DFT results

Within DFT-HSE06, Cd4 S5 Sn1 [I4/mmm] is found to have a unit cell volume (20 atoms) of 421.2 Å³.
Within DFT-r2SCAN, Sr4BaS5 [I4/mmm] is found to have a unit cell volume of 575.9 Å³ and a number of atoms in the cell of 20.
Within DFT-r2SCAN, Pd13 Zn2 [P-1] is found to have a unit cell volume (Z = 1) of 220.8 Å³ and a volume per atom of 14.72 Å³.
Within DFT-r2SCAN, Cu4 H4 Mg1 Ni1 [Cmmm] is found to have a unit cell volume (Z = 2) of 165.8 Å³.
Within DFT-PBE, ordered Cs0.5Rb0.5Au [Fm-3m] is found to have a unit cell volume (16 atoms) of 631.5 Å³.
ordered In0.8Ga0.2P0.8As0.2 [I-4m2] was studied in DFT-PBEsol, where its unit cell volume equals 495.9 Å³ and its number of atoms in the cell equals 20.
Within MACE-MPA-0 (machine-learned potential), B1 Ga1 P2 [P3m1] is found to have a unit cell volume (Z = 1) of 62.89 Å³.
Within OFR2, As3 Li1 Ti2 [P-4m2] is found to have a unit cell volume of 96.56 Å³ and a number of formula units Z of 1.
Within PW91, Hf1 S2 [P4_2/nmc] is found to have a unit cell volume of 122.9 Å³, a number of formula units Z of 2 and a volume per atom of 20.48 Å³.
Se6 Te1 Ti2 [C2/m] was studied in r2SCAN+D3(BJ), where its unit cell volume equals 441.3 Å³ and its number of atoms in the cell equals 18.
Pb1 Sn1 Te2 [Amm2] was studied in rev-vdW-DF2, where its unit cell volume (Z = 2) equals 262.7 Å³ and its volume per atom equals 32.84 Å³.
Mg4 Pd1 Sr1 [Cmcm] was studied in DFT-r2SCAN, where its unit cell volume (Z = 4) equals 601.4 Å³.
CsLiCdSe2 [I-4m2] was studied in r2SCAN+rVV10, where its unit cell volume (Z = 2) equals 280.1 Å³ and its volume per atom equals 28.01 Å³.
Within PET-OMat-S (machine-learned potential), Pb2VO4 [I4/mmm] is found to have a unit cell volume of 201.6 Å³ and a number of formula units Z of 2.
Hg1 Pb1 Sc1 [F-43m] was studied in DFT-r2SCAN, where its unit cell volume equals 319.4 Å³ and its number of atoms in the cell equals 12.
Ba1 Fe1 La1 Mg2 [P4/mmm] was studied in AM05, where its unit cell volume (Z = 1) equals 138.1 Å³.